{"formula": "InCr3VTe8", "sg": "R3m", "xc": "r²SCAN+rVV10", "energy above hull [meV/atom]": 33, "cohesive energy [eV/atom]": 3.42, "states at Fermi level [per eV per atom]": 0.18, "unenhanced Sommerfeld coefficient [mJ/(mol K²)]": 5.6, "density [g/cm³]": 6.12, "formation energy with spin-orbit coupling [eV/atom]": -0.433}
{"formula": "AuSiNS", "sg": "Pccn", "xc": "PET-MAD, harmonic, at constant volume, on a structure that the potential relaxed and DFT didn't", "harmonic heat capacity at 298 K by a learned potential [J/(mol K)]": 74.4}
{"formula": "Zr5Rh4Pd", "sg": "P4/mmm", "xc": "r2SCAN", "energy above hull [meV/atom]": 77, "cohesive energy [eV/atom]": 6.19, "states at Fermi level [per eV per atom]": 0.84, "unenhanced Sommerfeld coefficient [mJ/(mol K²)]": 19.7, "density [g/cm³]": 9.06}
{"formula": "ordered Hf0.75Ti0.25Bi", "sg": "Pmmn", "xc": "r²SCAN+rVV10", "energy above hull [meV/atom]": 48, "cohesive energy [eV/atom]": 4.63, "states at Fermi level [per eV per atom]": 0.62, "unenhanced Sommerfeld coefficient [mJ/(mol K²)]": 2.90, "density [g/cm³]": 11.34, "formation energy with spin-orbit coupling [eV/atom]": -0.232}
{"formula": "Ba4Mo6O19", "sg": "I23", "xc": "r²SCAN, quasi-harmonic to first order, at constant pressure, with the electrons' part, if any", "heat capacity at constant pressure at 300 K by r2SCAN [J/(mol K)]": 566}
{"formula": "Ti4InSb", "sg": "C2/m", "xc": "r2SCAN", "energy above hull [meV/atom]": 61, "cohesive energy [eV/atom]": 4.27, "states at Fermi level [per eV per atom]": 0.82, "unenhanced Sommerfeld coefficient [mJ/(mol K²)]": 11.64, "density [g/cm³]": 6.46, "formation energy with spin-orbit coupling [eV/atom]": -0.329}
{"formula": "La9In4", "sg": "I4/m", "xc": "r2SCAN", "energy above hull [meV/atom]": 23, "cohesive energy [eV/atom]": 3.90, "states at Fermi level [per eV per atom]": 1.08, "unenhanced Sommerfeld coefficient [mJ/(mol K²)]": 33.1, "density [g/cm³]": 6.42}
{"formula": "NbAl2", "sg": "P6/mmm", "xc": "PBEsol+DMFT", "electronic heat capacity coefficient γ [mJ/(mol K²)]": 4.608}
{"formula": "CoSn2", "xc": "r2SCAN", "volume change on forming from the elements [%]": -17.8, "heat of formation [kJ/mol]": 7.44, "energy above competing phases [kJ/mol]": 9.9, "Young's modulus [GPa]": 160, "bulk modulus [GPa]": 116, "shear modulus [GPa]": 63}
{"formula": "ScAgSb2", "sg": "P4/nmm", "xc": "r2SCAN", "energy above hull [meV/atom]": 62, "cohesive energy [eV/atom]": 3.49, "states at Fermi level [per eV per atom]": 0.30, "unenhanced Sommerfeld coefficient [mJ/(mol K²)]": 2.80, "density [g/cm³]": 7.21, "formation energy with spin-orbit coupling [eV/atom]": -0.498}
{"formula": "ordered Ba0.75Ca0.25Pt2", "sg": "R3m", "xc": "r2SCAN", "energy above hull [meV/atom]": 22, "cohesive energy [eV/atom]": 5.35, "states at Fermi level [per eV per atom]": 0.54, "unenhanced Sommerfeld coefficient [mJ/(mol K²)]": 3.84, "density [g/cm³]": 13.5, "formation energy with spin-orbit coupling [eV/atom]": -0.839}
{"formula": "Pd5ZnP", "sg": "P4/mmm", "xc": "r2SCAN", "isochoric heat capacity (50 K) [J/(mol K)]": 56.0, "isochoric heat capacity (100 K) [J/(mol K)]": 115.5, "isochoric heat capacity (200 K) [J/(mol K)]": 154.7, "isochoric heat capacity (298 K) [J/(mol K)]": 164.5, "isochoric heat capacity (600 K) [J/(mol K)]": 172.2, "isochoric heat capacity (1000 K) [J/(mol K)]": 173.6}
{"formula": "TiPdGe", "sg": "P-62m", "xc": "r²SCAN+DMFT at 600 K with a fixed double counting", "magnetic ions' share of the states at the poorer edge of the gap by DMFT, taken as 0 if there is no gap or a wide band sets it [%]": 0.00, "electronic heat capacity coefficient by DMFT [mJ/(mol K²)]": 1.77}
{"formula": "LaRuC2", "sg": "P4_1", "xc": "PBEsol+DMFT", "electronic heat capacity coefficient γ [mJ/(mol K²)]": 3.796}
{"formula": "In9Sn4S17", "sg": "Pbam", "xc": "r2SCAN", "energy above hull [meV/atom]": 40, "cohesive energy [eV/atom]": 3.48, "states at Fermi level [per eV per atom]": 0.08, "unenhanced Sommerfeld coefficient [mJ/(mol K²)]": 5.4, "density [g/cm³]": 5.07, "formation energy with spin-orbit coupling [eV/atom]": -0.646}
{"formula": "MgYRh2Ga2", "sg": "P-3m1", "xc": "PBEsol+DMFT", "electronic heat capacity coefficient γ [mJ/(mol K²)]": 4.644}